Computed values

crystal  theory  spacing between the uppermost valence band and the next one of like spin [eV]
Pb₂Gd₂O₇ pyrochlore  r2SCAN  0.00